Hf2ZrB6 (P6/mmm) by the RPA on formation and cohesion (on r2SCAN's orbitals) => RPA atomization energy per atom 6.84 eV atom⁻¹
Sc3RhC4 (C2/m, #12) by the RPA on formation and cohesion (on r2SCAN's orbitals) => RPA atomization energy per atom 6.33 eV atom⁻¹, random-phase-approximation (RPA) formation energy -0.599 eV atom⁻¹
TiCoNi2 (Amm2, #38) by the RPA on formation and cohesion (on r2SCAN's orbitals) => RPA atomization energy per atom 4.65 eV atom⁻¹
Hf3ZrN (Cm, #8) by the RPA on formation and cohesion (on r2SCAN's orbitals) => RPA atomization energy per atom 6.69 eV atom⁻¹
ZrNbGe (I4/mmm) by the RPA on formation and cohesion (on r2SCAN's orbitals) => RPA atomization energy per atom 6.36 eV atom⁻¹
cubic barium fluoride by the RPA on formation and cohesion (on r2SCAN's orbitals) => RPA atomization energy per atom 5.21 eV atom⁻¹, random-phase-approximation (RPA) formation energy -4.13 eV atom⁻¹; vs measured: cohesive energy = 367.4 kcal/mol, formation enthalpy = -287 kcal/mol (fluorite type, 298 K)